## tetragonal BaTiO3 in P4mm, Al on Ti's site
r²SCAN with HSE06 band edges results
remark: By its imaginary polar vibration the perfect crystal would distort at 0 K, and these numbers are for the undistorted form
ZPL energy for electron capture by the 0 charge state: 2.74 eV
Franck–Condon relaxation energy on electron trapping by the 0 charge state: 0.93 eV
⟨ħω⟩ (e⁻ capture, initial q = 0): 54 meV
lower bound on the Huang–Rhys factor S for electron capture in charge state 0: 17.2
classical energy barrier to non-radiative electron capture by the defect in charge state 0: 0.88 eV
photoluminescence peak energy for radiative recombination of a conduction-band electron with the defect in charge state 0: 1.81 eV

## CaNi3As2 in C2/m
DFT (r2SCAN) results
CIE L*: 74
CIE 1976 a* coordinate: 1
yellowness (b*): 5
metric chroma C*<sub>ab</sub>: 5

## NiPd<sub>2</sub>Sb<sub>4</sub> in #12
DFT (r2SCAN) results
cell volume per atom: 20.9 Å³/atom

## FrLaHgTe<sub>3</sub> in #63
r²SCAN+rVV10 results
energy above the convex hull: 0.0 meV atom⁻¹
crystal density: 6.57 g cm⁻³
formation enthalpy with spin-orbit coupling: -1.250 eV atom⁻¹